Calculated properties

When oxygen substituting for chlorine in NbSe2Cl2 (P-1, no. 2) (site 2i at 0.16 0.99 0.78) is calculated with hybrid DFT (HSE06) (remark: further charges may be stable), the ε(-/0) − Ev is 1.38 eV and the Ec − ε(-/0) is 0.49 eV.
When Se on As's site in Ca4AsPO (I4mm) (in the growth that favours it most) is calculated with r²SCAN with HSE06 band edges, the formation energy E_f of the defect with charge +1 for a Fermi level at the top of the valence band is -1.28 eV and the formation energy E_f of the defect with charge 0 for a Fermi level at the top of the valence band is 0.74 eV.
When Na3Si17 (Fd-3m) is calculated with DFT (PBEsol), the average volume per atom is 19.8 Å3/atom.
We ran DFT (r2SCAN) on CaNi4Sn2 intermetallic (I4/mcm, no. 140) and found that its shear modulus G is 35.1 GPa, its modulus of elasticity in tension is 96.0 GPa, its ν is 0.37, its mass density is 7.48 g/cc, its B is 119 GPa and its universal elastic anisotropy (AU) is 2.0.
We ran r²SCAN+rVV10 on As2Se3 (P21/m, no. 11) and found that its convex hull distance ΔE_hull is 29 meV per atom, its E_coh per atom is 2.95 eV/atom and its mass density is 5.37 g/cc. Experimentally, As2Se3 (amorphous) has a density of 4.58 g/cm³ (298 K). Experimentally, As2Se3 (phase not stated) has a cohesive energy of 2.93 eV per atom (heats of formation).
When SrZrGeO5 (C2/c, no. 15) is calculated with r²SCAN shifted to the HSE06 gap, the n (λ = 589 nm, E nearly ⊥ bc) is 1.83, the refractive index nb at 589 nm is 1.86 and the n at 589 nm along the indicatrix axis 5° from the crystallographic c axis is 1.91.
When Hf7SiO16 (P1) is calculated with DFT (r2SCAN), the electron density-of-states effective mass is 6.9 mₑ, the effective DOS Nc (T = 300 K) is 4.5e+20 cm⁻³, the CB1–CB2 separation is 0.04 eV, the hole effective mass is 7.5 mₑ, the valence band DOS mass is 7.4 mₑ and the NV (300 K) is 5.1e+20 cm⁻³.
We ran DFT (r2SCAN) on Ca4Zn2Al (R-3m) and found that its E_f is -0.16 eV/atom.